When potassium tantalum oxide (KTaO$_{3}$) in Pm$\bar{3}$m is calculated with RS-DDH, the median of the energy distribution of optical transitions is 9.037 eV.

When SrCuSF in P4/nmm is calculated with PBEsol+D3(BJ), the median of the energy distribution of optical transitions is 5.814 eV.

When Ga$_{2}$Al$_{4}$As$_{3}$Sb$_{3}$ in P3m1 is calculated with TASK, the median of the energy distribution of optical transitions is 4.920 eV.

When MgHfF$_{6}$ in P$\bar{3}$1c is calculated with GGA-PBEsol, the median of the energy distribution of optical transitions is 13.08 eV.